DFT results

Formula; Symmetry; System; Functional; Remark; Result
LaO6Sc2Y; P4/mmm, tetragonal; -; r2SCAN; -; E_form -3.5 eV per atom
Ca3In2P4; C2/c, monoclinic; -; r2SCAN; -; "mean Bader effective charge QB of Ca 1.47 e; mean Bader effective charge QB of In 0.85 e; mean Bader effective charge QB of P -1.52 e"
AgBr4CsSr; P2_1/m, monoclinic; -; r2SCAN+rVV10; -; "shortest Ag–Br distance 2.60 Å; shortest Sr–Br distance 3.03 Å; shortest Cs–Br distance 3.42 Å"
AlGaInN3; P3m1, trigonal; -; PET-OMat-S (machine-learned potential); -; bulk modulus B0 153 GPa
Y3Rh8Pd; R3m; -; r2SCAN; -; E_form -0.6 eV per atom
AgGa8Zn2; C2/m, monoclinic; -; r2SCAN; -; "number of electrons in occupied 4p states per Ga atom 2.1; mean energy of the filled gallium 4p states measured from the Fermi level -3.84 eV"
Ag7Sn; Fm-3m, cubic; +1.5% (111) biaxial strain, out-of-plane dimension fixed; HSE06; -; "electronic density of states near the Fermi level (within about 0.2 eV) 0.266 states/eV per atom; strain energy Es 4.645 meV/atom; direction-averaged in-plane stress σip (positive for tension) 2.564 GPa"
ordered Ta0.5Nb2.5Mo2; P4/mmm, tetragonal; -; r2SCAN; -; "ε′(633 nm) -4.1; imaginary dielectric function ε2(633 nm) 23"
Mo2N4TaW; C2, monoclinic; neutral nitrogen vacancy defect (next to 3 Mo, 2 Ta and 1 W), 24-atom cell, chemical potentials of the pure elements; rev-vdW-DF2; doubtful: it includes the strain energy of another functional's geometry; formation energy 1.6 eV
Ge4La10N3; I4/mmm, tetragonal; -; r2SCAN; -; "volume-normalized absorption cross section of a small nanosphere in water (400–700 nm) 16 μm²/μm³; volume-normalized absorption cross section of a small nanosphere in water (700–1350 nm) 8.5 μm²/μm³"
Mg4Ag2InGaS8; Amm2; -; GW (G0W0@r2SCAN); -; median of the optical transition energies 7.964 eV
HfRhZn2; Pmmn; -; r2SCAN; -; bulk modulus B0 148 GPa
Co3MnSi4Sm2; P-4m2, tetragonal; double counting: fixed, bands: r2scan, kelvin: 600; r2SCAN+DMFT at 600 K with a fixed double counting, paramagnetic; "4f levels left out; 4f moments left out"; "DMFT-calculated electronic gap of the paramagnet 0.0 eV; long-time local moment from DMFT 1.86 Bohr magnetons; DMFT local moment μ_loc (instantaneous) 2.55 Bohr magnetons"
Ba2Pd3P; Pmm2; -; r2SCAN; -; "imaginary part of the dielectric constant due to interband transitions at 0.5 eV 29; imaginary part of the dielectric constant due to interband transitions at 0.75 eV 21; imaginary part of the dielectric constant due to interband transitions at 1 eV 21; imaginary part of the dielectric constant due to interband transitions at 1.25 eV 17; imaginary part of the dielectric constant due to interband transitions at 1.5 eV 11; imaginary part of the dielectric constant due to interband transitions at 2 eV 11"
BiHSr2; P4/nmm, tetragonal; -; r2SCAN shifted to the HSE06 gap with spin–orbit coupling; -; "RI (long-wavelength limit) 2.94; high-frequency relative permittivity 8.65; n at 589 nm 3.80; Δn (long-wavelength limit) 0.041; Δn at 589 nm 0.071; direct absorption onset at α = 1 μm⁻¹ 1.25 eV"
CH5ClNO3PZn; P2_1/c, monoclinic; -; r2SCAN+rVV10; -; "energy above the convex hull 61 meV/atom; cohesive energy (E_coh) 4.13 eV per atom; volumetric mass density 2.49 g/cm3"
ordered Cd0.5Zn0.5Se; Cm, monoclinic; selenium-on-zinc antisite defect, 2a (0.75, 0, 0.24); DD-RSH-CAM; further charges may be stable; "double donor level (1+/2+) above Ev 0.34 eV; double donor level (1+/2+) below Ec 2.05 eV; donor level (0/1+) above Ev 0.78 eV; donor ionization energy (0/1+) 1.61 eV; transition level (2-/0) above Ev 1.96 eV; transition level (2-/0) below Ec 0.43 eV"
Co3MgMnO8; C2, monoclinic; -; r2SCAN+U; -; conduction-band effective mass 1.70 m0
AuBaZn11; C2/m, monoclinic; -; r2SCAN; -; calculated E_gap 0.0 eV
β-SSn; Cmcm, orthorhombic; -; HSE06 with spin-orbit coupling; -; "difference between the direct and fundamental band gaps (HSE06+SOC) 0.36 eV; SOC-induced band gap narrowing (HSE06) 0.02 eV"
Co4CuPt3; Cm, monoclinic; -; PBEsol; -; "volumetric mass density 14.66 g/cm3; average distance from each atom to its closest neighbor 2.439 Å; length of lattice vector a 5.216 Å; b-axis lattice constant 7.973 Å; c lattice constant 4.995 Å; conventional unit-cell parameter β 105.3 deg"
Na3Cr2SbTe6; C2/m; -; r2SCAN+rVV10; -; magnetization 0.21 T
As2Ba3O8; R-3m, rhombohedral; barium vacancy defect, growth environment most conducive to this defect, lattice site 6c (0, 0, 0.21); r2SCAN with HSE06 band edges; -; defect formation energy at mid-gap -0.66 eV
Ag3BiS3; R3c, rhombohedral; -; r2SCAN shifted to the HSE06 gap; -; "ordinary refractive index at 589 nm 3.28; c-axis refractive index at 589 nm 3.18"